DFT results

| Formula | Symmetry | Method | Result | experiment |
|---|---|---|---|---|
| rutile tin dioxide | - | r²SCAN+rVV10 | bulk modulus 213 GPa | bulk modulus 203 GPa (rutile) |
| NaRuO2 | Fd-3m | SCAN | largest atomic moment 0.68 μB; magnetisation 0.28 T; size of the spin polarisation at Fermi level 100 %; lead of parallel spins over the best other order 14 meV per magnetic atom | - |
| Bi6Zn2Te4Se2S5 | P-3m1 | r²SCAN+rVV10 | energy of formation -0.45 eV per atom | - |
| CaVRh2 | P4/mmm | DFT-r2SCAN | unscreened plasma energy of free electrons 3.68 eV; least unscreened plasma energy over polarisations 3.45 eV; lowest plasmon 10.59 eV; sunlight absorbed by an opaque piece 42 %; daylight through a 10 nm film 14 %; width of hyperbolic range 0.00 eV | - |